DFT results

hexagonal Tb$_{3}$WO$_{9}$B in #173, B-site Be ($\mathrm{Be_{B}}$) / r2SCAN with HSE06 band edges / unpaired electrons (charge +1) 0.00 / unpaired electrons (charge 0) 1 / unpaired electrons (charge -1) 0.00
cubic La$_{2}$BaO$_{4}$ in #227, native Ba interstitial ($\mathrm{Ba_{i}}$) / r2SCAN with HSE06 band edges (remark: further charges may be stable) / unpaired electrons (charge +2) 0.00 / unpaired electrons (charge +1) 1
RbZn2(HPO4)(PO4) in P-1, interstitial O / r2SCAN with HSE06 band edges / unpaired electrons (charge +1) 1 / unpaired electrons (charge 0) 0.00 / unpaired electrons (charge -1) 1 / unpaired electrons (charge -2) 0.00
orthorhombic ordered Mg$_{0.75}$Hg$_{0.25}$O in #65, native Hg interstitial ($\mathrm{Hg_{i}}$) / r2SCAN with HSE06 band edges (remark: further charges may be stable) / unpaired electrons (charge +2) 0.00 / unpaired electrons (charge +1) 1
orthorhombic Sr$_{2}$PO$_{3}$N in #62, Sr-site Li ($\mathrm{Li_{Sr}}$), multiplicity 4, Wyckoff letter c, fractional position 0.16, 0.25, 0.58 / r2SCAN with HSE06 band edges (remark: further charges may be stable) / unpaired electrons (charge 0) 1 / unpaired electrons (charge -1) 0.00
gamma-LiBO$_{2}$, native O interstitial ($\mathrm{O_{i}}$) / r2SCAN with HSE06 band edges / unpaired electrons (charge +1) 1 / unpaired electrons (charge 0) 0.00 / unpaired electrons (charge -2) 0.00
K2TiO3 in Cmcm, F on O's site, site 8e at 0.37 0 0 / r2SCAN with HSE06 band edges / unpaired electrons (charge +1) 0.00 / unpaired electrons (charge 0) 1
tetragonal Bi$_{4}$KF$_{13}$ in #82, K vacancy ($\mathrm{V_{K}}$) / r2SCAN with HSE06 band edges (remark: further charges may be stable) / unpaired electrons (charge 0) 1 / unpaired electrons (charge -1) 0.00
orthorhombic ZrRhNaO$_{4}$ in #74, antisite Na on the Rh sublattice ($\mathrm{Na_{Rh}}$) / r2SCAN with HSE06 band edges (remark: further charges may be stable) / unpaired electrons (charge -1) 1 / unpaired electrons (charge -2) 0.00
anti-CdCl2-type Cs2O in R-3m, Ca on Cs's site / r2SCAN+rVV10 with HSE06 band edges / unpaired electrons (charge +1) 0.00 / unpaired electrons (charge 0) 1
TmAcWO6 in P312, O vacancy / r2SCAN with HSE06 band edges (remark: further charges may be stable) / unpaired electrons (charge +2) 0.00 / unpaired electrons (charge +1) 1 / unpaired electrons (charge 0) 0.00
orthorhombic ordered BaSe$_{0.8}$S$_{0.2}$ in #71, Ba-site Fe ($\mathrm{Fe_{Ba}}$), 4i site at (0, 0, 0.4) / r2SCAN+rVV10 with HSE06 band edges / unpaired electrons (charge +4) 4 / unpaired electrons (charge +1) 5 / unpaired electrons (charge 0) 4 / unpaired electrons (charge -1) 3
β-TeO$_{3}$, native Te interstitial ($\mathrm{Te_{i}}$) / r2SCAN with HSE06 band edges / unpaired electrons (charge +6) 0.00 / unpaired electrons (charge +5) 1 / unpaired electrons (charge +4) 0.00 / unpaired electrons (charge +3) 1
Al$_{2}$MgO$_{4}$ spinel in #227, Al vacancy ($\mathrm{V_{Al}}$) / r2SCAN with HSE06 band edges / unpaired electrons (charge -2) 1 / unpaired electrons (charge -3) 0.00
tetragonal Ga$_{2}$InAg$_{3}$Se$_{6}$ in #82, Se vacancy ($\mathrm{V_{Se}}$), 8g (0.23, 0.26, 0.12) / r2SCAN+rVV10 with HSE06 band edges (remark: further charges may be stable) / unpaired electrons (charge +2) 0.00 / unpaired electrons (charge 0) 0.00 / unpaired electrons (charge -1) 1
Li4GeO4 in Cmcm, Cl on O's site, site 8f at 0 0.2 0.51 / r2SCAN with HSE06 band edges / unpaired electrons (charge +1) 0.00 / unpaired electrons (charge 0) 1 / unpaired electrons (charge -1) 0.00